{"compound": "mercury cadmium zinc sulfide (Hg2CdZnS4)", "space_group": "I-42m, No. 121", "method": "r2SCAN+SOC", "remark": "The undoped crystal's own electrons and holes change the coefficient by 10 μV/K or more up to 10¹⁸ per cm³ at 900 K, and the second set's often at heavier doping and lower temperature too. Those values hang on the gap, and on giving electrons and holes the same relaxation time. r2SCAN usually makes a gap too narrow. HSE06 gives these bands a gap of 1.38 eV", "undoped conductivity over relaxation time (600 K) [×10¹⁸ per Ω m s]": 0.0034, "undoped conductivity over relaxation time (900 K) [×10¹⁸ per Ω m s]": 0.070}
{"compound": "yttrium zirconium silicide (YZrSi2)", "space_group": "Pmc21, No. 26", "method": "r2SCAN", "volume [Å³ per atom]": 20}
{"compound": "uranium nitride (UN2)", "space_group": "Fm-3m, No. 225", "method": "r2SCAN", "highest polar longitudinal frequency [cm-1]": 588}
{"compound": "Na2CdGeSe4", "space_group": "C2, No. 5", "method": "r2SCAN+rVV10 shifted to the HSE06 gap", "calculated onset above band gap [eV]": 0.14, "onset of direct absorption at 10 per μm [eV]": 3.10, "direct absorption at 589 nm [per μm]": 0.00, "efficiency of an ideal solar cell 0.5 μm thick by direct absorption [%]": 10.9}
{"compound": "Sr2CuGa3Sn4", "space_group": "P-4m2", "method": "r2SCAN", "interband ε2 (0.5 eV)": 39, "interband ε2 (0.75 eV)": 23, "interband ε2 (1 eV)": 20, "interband ε2 (1.25 eV)": 15, "interband ε2 (1.5 eV)": 20, "interband ε2 (2 eV)": 29}
{"compound": "La6Bi3As2Se", "space_group": "C2/m, No. 12", "method": "r2SCAN+rVV10", "calculated band gap with spin-orbit coupling [eV]": 0.00}
{"compound": "Ra3Pb(SO4)4", "space_group": "Pm, No. 6", "method": "r2SCAN", "electrons per atom (filled shells, Pb 6s)": 2.0, "band centre from the valence band top (filled shells, Pb 6s) [eV]": -5.02, "electrons per atom (filled shells, Pb 6p)": 0.7, "band centre from the valence band top (filled shells, Pb 6p) [eV]": -3.79, "electrons per atom (filled shells, S 3p)": 1.2, "band centre from the valence band top (filled shells, S 3p) [eV]": -5.69}
{"compound": "ZnNi2F6", "space_group": "P42/mnm", "system": "at 600 K", "method": "r2SCAN+U", "lattice thermal conductivity (a) [W/(m K)]": 4.5, "lattice thermal conductivity (b) [W/(m K)]": 4.5, "lattice thermal conductivity (c) [W/(m K)]": 6.3}
{"compound": "C9H7AgBF4N7", "space_group": "P21/m, No. 11", "method": "r2SCAN+rVV10", "energy above hull [meV/atom]": 246, "cohesive energy [eV/atom]": 5.04, "density [g/cm³]": 2.26}
{"compound": "Sn9Si7", "space_group": "P3m1", "system": "-0.75% biaxial strain in the (0001) plane", "method": "HSE06", "calculated band gap [eV]": 0.0}
{"compound": "calcium titanium nitride (Ca4TiN4)", "space_group": "P-1, No. 2", "system": "O_N, site 2i at 0.12 0.17 0.57", "method": "r2SCAN with HSE06 band edges", "transition level above valence band (+1/0) [eV]": 2.24, "transition level below conduction band (+1/0) [eV]": 0.24}
{"compound": "strontium iridium oxide (Sr2Ir2O7)", "space_group": "Fd-3m, No. 227", "method": "r2SCAN", "permittivity at 633 nm (ε1)": 0.24, "permittivity at 633 nm (ε2)": 0.79}
{"compound": "cesium actinium fluoride (CsAcF4)", "space_group": "P4/mmm, No. 123", "system": "+3% uniaxial strain along [001]", "method": "rSCAN", "energy relative to the unstrained cell [meV/atom]": 3.294, "uniaxial stress, positive in tension [GPa]": 1.956}
{"compound": "CuIn4P4Se", "space_group": "R3m", "method": "PBEsol", "lowest optical phonon at the zone centre (negative if imaginary) [cm⁻¹]": 30.23}
{"compound": "rock-salt YbO", "system": "temperature: 600", "method": "Boltzmann equation in the hybrid HSE06", "mean lattice thermal conductivity at 600 K by the Boltzmann equation in HSE06 [W/(m K)]": 5.17, "lattice thermal conductivity in its worst direction at 600 K by the Boltzmann equation in HSE06 [W/(m K)]": 5.17, "ratio of the best direction's lattice thermal conductivity to the worst's at 600 K by the Boltzmann equation in HSE06": 1.00, "mean width of the phonons, as a share of their frequency, at 600 K by the Boltzmann equation in HSE06 [%]": 7.20, "share of the lattice thermal conductivity that is tunnelling between modes at 600 K by the Boltzmann equation in HSE06 [%]": 3.00}
{"compound": "Y2CuGe4O12", "space_group": "P-1", "method": "r2SCAN", "rms displacement along one axis at 298 K (Y) [Å]": 0.080, "rms displacement along one axis at 298 K (Cu) [Å]": 0.093, "rms displacement along one axis at 298 K (Ge) [Å]": 0.080, "rms displacement along one axis at 298 K (O) [Å]": 0.105}